Simulation summary

monoclinic GaZn (C2/m) was studied in DFT (r2SCAN), where its imaginary part of the dielectric constant due to interband transitions at 0.5 eV equals 110, its imaginary part of the dielectric constant due to interband transitions at 0.75 eV equals 80, its imaginary part of the dielectric constant due to interband transitions at 1 eV equals 56, its imaginary part of the dielectric constant due to interband transitions at 1.25 eV equals 44, its imaginary part of the dielectric constant due to interband transitions at 1.5 eV equals 37 and its imaginary part of the dielectric constant due to interband transitions at 2 eV equals 37.
cubic AuSbSr2 (Fm-3m) was studied in r²SCAN+rVV10, where its mass density equals 6.82 g/cm³, its E_hull (compound itself excluded from the hull) equals 16 meV atom⁻¹ and its cohesive energy equals 3.68 eV atom⁻¹.
NiV2O6 (P-1) was studied in r²SCAN+U, where its electron effective mass m_n* (density of states) equals 5.7 m0, its CB effective density of states at 300 K equals 3.4e+20 cm⁻³, its energy separation to the next conduction band of the same spin equals 0.00 eV, its separation between the spin-up and spin-down conduction band minima equals 0.03 eV, its hole effective mass equals 5.5 m0 and its DOS effective mass m*_DOS (holes) equals 4.2 m0.
monoclinic AgHgI3 (C2/m) was studied in r²SCAN+rVV10, where its formation energy from the elements equals -0.28 eV atom⁻¹.
Within DFT (r2SCAN), RbSn2(AsO4)3 (R-3c) is found to have an average Bader charge of Rb of 0.90 e, an average Bader charge of Sn of 2.75 e, an average Bader charge of As of 2.92 e and an average Bader charge of O of -1.26 e.
Within DFT (r2SCAN), tetragonal Bi2Pd4Sb2Zr3 (I-42m) is found to have a principal EFG component V_zz at the Bi site of 18.1 ×10²¹ V/m², an asymmetry parameter of the electric field gradient at Bi of 0.00, a size of the Bi NMR quadrupolar coupling C_Q of 184 MHz, a highest nuclear quadrupole resonance frequency of bismuth of 30.7 MHz, a principal EFG component V_zz at the Sb site of -8.48 ×10²¹ V/m² and an asymmetry parameter of the electric field gradient at Sb of 0.16.
Within DFT (r2SCAN), UOs3 (Pm-3m) is found to have a volume of 16.1 Å³ per atom.
Al30.8La9.2O60 glass was studied in r²SCAN+rVV10 (remark: a learned potential made the glass; this method failed its lab check; its conductivities tend to be low), where its κ_AF(600 K) equals 1.22 W/(m K).
Within r²SCAN+SOC, rhombohedral potassium hexafluoroosmate(V) (KOsF6) (R-3) is found to have a largest single-site spin moment (m_max) of 2.216 μB and a maximum absolute site-resolved orbital moment m_orb of 0.097 μB.
monoclinic Br4O3Pa2 (C2/m) was studied in r²SCAN+rVV10, where its formation energy from the elements equals -2.67 eV atom⁻¹.
Within DFT (r2SCAN), tetragonal Co4Nb5P4 (I4/m) is found to have a free-carrier plasma frequency of 2.24 eV, an RMS Fermi velocity of 2.33 ×10⁵ m/s, a bulk resistivity × electron mean free path of 25.0 ×10⁻¹⁶ Ω m², a min. plasma freq. of 2.12 eV, a largest principal plasma frequency of 2.46 eV and a ρλ product along the best axis of 20.2 ×10⁻¹⁶ Ω m².
P63/mmc Hf(0001) on Pmn21 AgCd2GaS4(110) was studied in r²SCAN+rVV10 with HSE06 band edges (remark: this method failed a lab check: a barrier's change between two metals on one substrate), where its φ_Bn equals 0.155 eV and its φ_Bp equals 2.07 eV.